DFT results

When rhombohedral SbN9 (space group R-3, no. 148) (at a pressure of 4 GPa) is calculated with PET-OMat-S+D3(BJ) (machine-learned potential), the average volume per atom is 12.6 Å3/atom.
When La3ZnIn (space group Cmcm) is calculated with r²SCAN, the Fermi-level density of states is 0.78 per eV per atom.
We ran a search for surface states (r2SCAN) on 3C-AlN and found that its calculated in-gap extent of unoccupied surface states below the bulk CBM is 0.06 eV, its calculated band gap narrowing due to occupied surface states is 0.55 eV and its calculated energy range of the band gap covered by surface states is 0.61 eV.
When monoclinic ZrSrGe2O7 (space group C2, no. 5) is calculated with r²SCAN (remark: signs depend on the cell's orientation), the r43 (ionic) is -2.22 pm/V, the r32 (ionic) is -1.68 pm/V, the r41 (ionic) is 1.67 pm/V, the r52 (ionic) is 0.67 pm/V, the r61 (ionic) is 0.61 pm/V and the r63 (ionic) is 0.24 pm/V.
We ran r²SCAN on trigonal ordered Zr0.25Ti0.75As (space group P3m1, no. 156) and found that its PDOS(EF) of zirconium 4d orbitals per eV per atom of Zr is 0.56, its PDOS(EF) of titanium 3d orbitals per eV per atom of Ti is 0.89, its PDOS(EF) of arsenic 4s orbitals per eV per atom of As is 0.003 and its PDOS(EF) of arsenic 4p orbitals per eV per atom of As is 0.038.
When rhombohedral Fe3Ta2Ge(01-15) surface (space group R-3m, no. 166) is calculated with r²SCAN, the work function φ is 4.21 eV.
We ran r2SCAN+U+rVV10 on hexagonal Mo2Rb3Cl9 (space group P6_3/mmc, no. 194) and found that its electron density-of-states effective mass is 4.3 m_e, its effective conduction band density of states (300 K) is 2.2e+20 cm^-3, its energy distance to the next-lowest conduction band with the same spin orientation is 0.00 eV, its hole effective mass is 4.7 m_e, its valence band DOS mass is 7.5 m_e and its effective density of states in the valence band at 300 K is 5.1e+20 cm^-3.
When triclinic ordered Ba1.5Sr0.5CaWO6 (space group P1, no. 1) is calculated with r²SCAN, the per-atom electron population of the occupied Ba(5p) states is 5.9, the barium 5p band centre (filled states only, valence band top at zero) is -10.50 eV, the per-atom electron population of the occupied W(5d) states is 3.1, the tungsten 5d band centre (filled states only, valence band top at zero) is -3.78 eV, the per-atom electron population of the occupied O(2p) states is 5.1 and the oxygen 2p band centre (filled states only, valence band top at zero) is -1.74 eV.